With r2SCAN+U, we obtain for francium chromium vanadium fluoride (FrCrVF6) (Imma) a bare plasma frequency ω_pl of 0.33 eV, an rms band velocity at the Fermi level of 0.72 ×10⁵ m/s, an electrical resistivity times electron MFP of 405 ×10⁻¹⁶ Ω m², a lowest Drude plasma frequency of 0.14 eV, a ħω_p (max) of 0.46 eV and a figure of merit ρλ along the optimal transport axis of 278 ×10⁻¹⁶ Ω m².